spinel FeCr2S4 [Fd-3m] by DFT (r2SCAN) → unit-cell volume (Z = 8) 987.0 Å³
potassium zinc phosphide KZnP [No. 187] by PET-OMat-S (machine-learned potential) → conventional cell volume (3 atoms) 75.39 Å³
ordered Cd₀.₈₇₅Zn₀.₁₂₅Te [No. 216] by r2SCAN+rVV10 → unit cell volume 2159 Å³, number of atoms in the cell 64
CoNi₄PdPt₂Si₄ [No. 42] by DFT (PBEsol) → volume of the unit cell (48 atoms) 581.9 Å³
hafnium tantalum zirconium silicide HfTa₂ZrSi₄ [No. 25] by DFT (PBE) → cell volume 136.5 Å³, number of atoms in the cell 8, volume per atom 17.06 Å³
Hf2Zn2Ga [C2/m] by DFT (r2SCAN) → volume of the unit cell (20 atoms) 345.8 Å³, volume per atom 17.29 Å³
intermetallic Ir₃Au [No. 166] by DFT (r2SCAN) → unit cell volume (hexagonal axes, Z = 3) 179.5 Å³
Bi2N [I41/amd] by PET-OMat-S (machine-learned potential) → cell volume (12 atoms) 261.9 Å³
BrCl₃KPdTl [No. 6] by DFT (PBEsol) → unit cell volume (7 atoms) 210.2 Å³
strontium tin copper selenide SrSnCuSe₃ [No. 11] by DFT (PBEsol) → volume of the conventional unit cell 296.9 Å³, number of formula units Z 2
aluminum orthotantalate [No. 36] by DFT (PBEsol) → volume of the conventional unit cell (24 atoms) 284.4 Å³
WGaGe2 [P42/mnm] by DFT (r2SCAN) → volume of the conventional unit cell 303.5 Å³, number of atoms in the cell 16, volume per atom 18.97 Å³
CuScTe2 [P21/m] by hybrid DFT (HSE06) → unit cell volume (Z = 2) 210.8 Å³
intermetallic Sc₃Tc [No. 194] by r2SCAN+rVV10 → volume of the unit cell (Z = 2) 158.1 Å³, volume per atom 19.76 Å³
AlAs₂Ga₂P [No. 44] by DFT (PBEsol) → unit cell volume (12 atoms) 262.8 Å³, volume per atom 21.90 Å³
intermetallic Zr₃Ru₂Sn₃ [No. 189] by DFT (PBEsol) → conventional cell volume (8 atoms) 156.9 Å³